Simulation summary

manganese bismuth selenide (C2/m) by HSE06 → electron mass in the lightest direction 0.16 m_e, electron mass in the heaviest direction 0.74 m_e, electron density of states mass 0.51 m_e, effective density of conduction states at 300 K 9.2e+18 per cm³, hole mass 0.67 m_e, hole mass in the lightest direction 0.51 m_e